Computed values

compound; space group; system; theory; result; measured
CaSn4Te5; #87; temperature: 300; Boltzmann equation in r²SCAN+rVV10; "isotropic average of the lattice thermal conductivity tensor at 300 K (Boltzmann transport, r2SCAN meta-GGA) 1.38 W/(m·K); 300 K lattice thermal conductivity (LTC) in the lowest-κ direction from r2SCAN Boltzmann transport calculations 1.18 W/(m·K); max/min LTC anisotropy at 300 K (DFT-r2SCAN + BTE) 1.51; r2SCAN BTE mode-averaged phonon linewidth normalized by frequency at 300 K 5.33 %; coherence fraction κC/(κP + κC) at 300 K from r2SCAN BTE calculations 24.22 %"; -
α-dititanium trioxide; -; -; DFT-r2SCAN; "density 4.63 g/cm³; energy relative to the most stable decomposition products -21 meV per atom; cohesive energy 6.74 eV/atom; density of states at the Fermi energy 0.21 per eV per atom"; density = 4486 kg/m³, or 4.486 g/cm³ (corundum, calculated density), cohesive energy = 6.666 eV per atom